Calculated properties

Ni7GaAs2 (I4/mmm, tetragonal), (001) biaxial strain, ε = +2% / DFT-r2SCAN / (001) out-of-plane strain -2.931 %
TiAl3-type VPt3, (001) biaxial strain, ε = -1.2% / DFT-PBEsol / (001) out-of-plane strain 1.355 %